Simulation summary

Compound & Space group & Functional & Density of states at the Fermi level [per eV per atom] \\
\hline
Mo$_3$W$_4$ & C2/m, No. 12 & r²SCAN & 0.47 \\
PtTi2Se6 & C2/m & r²SCAN+rVV10 & 0.050 \\
Al$_3$Ag & P2/c, No. 13 & r²SCAN & 0.34 \\
Ga$_2$CrTi$_3$C$_2$ & P3m1, No. 156 & r²SCAN & 0.33 \\
AuIr$_3$La$_2$As$_4$ & P$\bar{4}$m2, No. 115 & r²SCAN & 0.48 \\
La5Te6 & C2/m & r²SCAN+rVV10 & 0.53 \\
BiCu$_4$Sr & F$\bar{4}$3m, No. 216 & r²SCAN & 0.25 \\
Ba2Ir12Si7 & P-6 & r²SCAN & 0.42 \\
ZrSe & P63/mmc & r²SCAN & 0.36 \\
Ca2Rh2Zn & C2/c & r²SCAN & 0.49 \\
Zn$_2$PtPd$_6$ & P4$_2$/mnm, No. 136 & r²SCAN & 0.88 \\
AlInCa & P$\bar{6}$m2, No. 187 & r²SCAN & 0.41 \\
Ir$_{19}$Y$_5$Si$_{12}$ & P$\bar{6}$2m, No. 189 & r²SCAN & 0.25 \\
Au$_4$Nb & I4/mmm, No. 139 & r²SCAN & 0.47 \\
CrTi3Se8 & R-3m & r²SCAN+rVV10 & 0.32 \\
Sn$_5$Co$_4$ & P2$_1$/m, No. 11 & r²SCAN & 0.31 \\